Ge5Se6 (R-3m) was studied in r2SCAN+rVV10, where its conventional cell volume (hexagonal axes, Z = 3) equals 733.8 Å³.
Within PET-OMat-S (machine-learned potential), Hf10ZnCd (I4/mmm) is found to have a conventional cell volume of 519.8 Å³ and a number of formula units Z of 2.
NbZrGe2As2 (P4mm) was studied in r²SCAN, where its conventional cell volume (6 atoms) equals 107.6 Å³.
Within r2SCAN+U, Ho2Ti2O7 pyrochlore is found to have a conventional cell volume (88 atoms) of 1019 Å³.
BiNiSe (P2_13) was studied in r²SCAN, where its conventional cell volume equals 240.5 Å³ and its number of formula units Z equals 4.
Within r²SCAN, HfV7S14 (P-3) is found to have a conventional cell volume (22 atoms) of 408.3 Å³ and a volume per atom of 18.56 Å³.
ZrSn4O10 (P-1) was studied in r²SCAN, where its conventional cell volume (Z = 2) equals 367.8 Å³.
TiTaO4 (P2/c) was studied in r²SCAN, where its conventional cell volume (12 atoms) equals 134.1 Å³.
Within r²SCAN, Al2STe2 (Imm2) is found to have a conventional cell volume (Z = 2) of 296.6 Å³.
AgCo3CuAl3 (P4mm) was studied in r²SCAN, where its conventional cell volume (Z = 1) equals 104.6 Å³ and its volume per atom equals 13.07 Å³.
ThTl2F6 (P-62m) was studied in GGA-PBEsol, where its conventional cell volume (9 atoms) equals 154.4 Å³.
Within GGA-PBEsol, Li4ZrS4 (I-42m) is found to have a conventional cell volume (Z = 2) of 389.4 Å³.
Within GGA-PBE, Cs2Pb2Cl3Br3 (P-4m2) is found to have a conventional cell volume of 406.8 Å³ and a number of atoms in the cell of 10.
Na2LiAs (P63/mmc) was studied in HSE, where its conventional cell volume equals 172.3 Å³, its number of atoms in the cell equals 8 and its volume per atom equals 21.54 Å³.
CaFCl (F-43m) was studied in PET-OMAD-S (machine-learned potential), where its conventional cell volume equals 229.7 Å³ and its number of atoms in the cell equals 12.
Ni2CuSn (Amm2) was studied in PET-OMat-S (machine-learned potential), where its conventional cell volume equals 213.2 Å³ and its number of atoms in the cell equals 16.
Ti6CSe2 (P-62m) was studied in r²SCAN, where its conventional cell volume (9 atoms) equals 128.8 Å³.
Within GGA-PBEsol, Ba2V2O7 (C2/m) is found to have a conventional cell volume (Z = 2) of 397.1 Å³ and a volume per atom of 18.05 Å³.
Within revPBE, pyrochlore AgSbO3 is found to have a conventional cell volume (Z = 16) of 1162 Å³.
Within PBE+D3, AuAlI4 (R-3m) is found to have a conventional cell volume (hexagonal axes, Z = 3) of 602.8 Å³.
Cs2MgCrH6 (P-3m1) was studied in LAK, where its conventional cell volume (10 atoms) equals 177.9 Å³.
Within RPBE, Hf2Au3In3 (Amm2) is found to have a conventional cell volume of 336.5 Å³, a number of atoms in the cell of 16 and a volume per atom of 21.03 Å³.
BaNiSi (P2_1/c) was studied in r²SCAN, where its conventional cell volume equals 285.5 Å³, its number of formula units Z equals 4 and its volume per atom equals 23.79 Å³.
Within r²SCAN, MgScAlO4 (R3m) is found to have a conventional cell volume (hexagonal axes) of 226.1 Å³, a number of formula units Z of 3 and a volume per atom of 10.77 Å³.